DFT results

With r2SCAN, we obtain for Y₂Zn₃ (Immm) a unit cell volume of 210.5 Å³, a number of atoms in the cell of 10 and a volume per atom of 21.05 Å³.
Calculations on PbVO₂Se (P4/mmm) with PBE yield a cell volume V (Z = 1) of 80.71 Å³.
Calculations on rhombohedral CuFeO₂ with HSE06 yield a cell volume (hexagonal axes) of 137.3 Å³ and a number of atoms in the cell of 12.
Calculations on CuSn₂ (Fm3̄m) with r2SCAN yield a unit-cell volume of 264.7 Å³ and a number of formula units Z of 4.
Calculations on TaTi2W4Al (P4/mmm) with PBE yield a cell volume (Z = 1) of 130.0 Å³.
Calculations on Sr₂ZrTiO₆ (P4mm) with PBE yield a volume of the conventional unit cell of 134.8 Å³, a number of atoms in the cell of 10 and a volume per atom of 13.48 Å³.
With rev-vdW-DF2, we obtain for ZrCl (R3̄m) a conventional cell volume (hexagonal axes) of 269.5 Å³ and a number of formula units Z of 6.
With PBEsol, we obtain for Fe₂AlB₂ MAB phase a unit cell volume of 89.84 Å³ and a number of formula units Z of 2.
With PET-OMat-S (machine-learned potential), we obtain for NiMoO₄ (Cmcm) a cell volume (24 atoms) of 317.3 Å³ and a volume per atom of 13.22 Å³.
Calculations on SrCaAl₂Si₂O₈F₂ (C2) with PBEsol yield a unit cell volume (32 atoms) of 355.1 Å³.
With r2SCAN, we obtain for Ba3SnN (P4/mmm) a volume of the unit cell of 340.1 Å³ and a number of formula units Z of 2.
Calculations on Tb₄Ti₃O₁₂ (R3̄) with r2SCAN yield a volume of the conventional unit cell (hexagonal axes) of 644.7 Å³ and a number of atoms in the cell of 57.
Calculations on Li₂O (Fm3̄m) with PBE yield a cell volume V (Z = 4) of 99.69 Å³.
With r2SCAN, we obtain for Hf₃Ni₂Zn₉ (Immm) a unit-cell volume of 417.2 Å³ and a number of formula units Z of 2.
Calculations on FeCu₈ (I4/mmm) with EAM (force field) yield a conventional cell volume of 213.4 Å³, a number of formula units Z of 2 and a volume per atom of 11.85 Å³.
Calculations on Ag₂CuSn (Pmm2) with SevenNet-0 (machine-learned potential) yield a volume of the conventional unit cell (Z = 2) of 142.7 Å³ and a volume per atom of 17.84 Å³.
With PBEsol, we obtain for Hf₇SnB₁₂Sb (P3m1) a volume of the unit cell of 249.9 Å³, a number of formula units Z of 1 and a volume per atom of 11.90 Å³.
With r2SCAN+U, we obtain for MoO(PO₄) (Cc) a unit cell volume of 346.9 Å³ and a number of atoms in the cell of 28.
With PBEsol, we obtain for delta-WN (P6̄m2) a unit-cell volume (Z = 1) of 20.20 Å³.
Calculations on SrCaHf2O6 (Amm2) with PBE yield a conventional cell volume of 263.9 Å³, a number of formula units Z of 2 and a volume per atom of 13.20 Å³.
Calculations on Ga₅Al₃GeO₁₄ (P1) with PBEsol yield a conventional cell volume (Z = 1) of 215.5 Å³ and a volume per atom of 9.370 Å³.
Calculations on HfW₂N₄ (Pnnm) with r2SCAN yield a unit cell volume (Z = 2) of 158.1 Å³ and a volume per atom of 11.29 Å³.
With RPBE, we obtain for RuO₂ (Pa3̄) a unit-cell volume of 118.3 Å³, a number of atoms in the cell of 12 and a volume per atom of 9.860 Å³.
With PET-MAD-S 1.6 (machine-learned potential), we obtain for K4GeCS6 (P-62m) a unit cell volume of 337.2 Å³ and a number of atoms in the cell of 12.
Calculations on SnO₂ (P6₂22) with PBE yield a unit cell volume (Z = 3) of 209.3 Å³ and a volume per atom of 23.26 Å³.
With PET-OMat-S (machine-learned potential), we obtain for In₆Al₂P₃As₅ (R3m) a volume of the unit cell (hexagonal axes) of 1288 Å³ and a number of atoms in the cell of 48.
With PBEsol, we obtain for NiCuZn₂ (Pmmm) a volume of the unit cell (4 atoms) of 47.52 Å³.
With rev-vdW-DF2, we obtain for Pb₂SSe (Amm2) a volume of the unit cell of 219.2 Å³, a number of atoms in the cell of 8 and a volume per atom of 27.40 Å³.
Calculations on SiSn (P6₃mc) with r2SCAN yield a unit-cell volume of 108.7 Å³ and a number of atoms in the cell of 4.
With r2SCAN+D3(BJ), we obtain for TaPtS₂Se₂ (P2/m) a unit cell volume (6 atoms) of 126.4 Å³ and a volume per atom of 21.07 Å³.
Calculations on Mn₄AlSi₃ (Cmcm) with r2SCAN yield a volume of the unit cell of 402.2 Å³ and a number of atoms in the cell of 32.
With WC, we obtain for Hg₄SeTe₃ (P3m1) a unit cell volume of 268.3 Å³ and a number of atoms in the cell of 8.